{"formula": "Hf4PdCu", "sg": "Cmmm", "xc": "MS-PBEl", "remark": "doubtful: it includes the strain energy of another functional's geometry", "formation energy [eV per atom]": -0.36}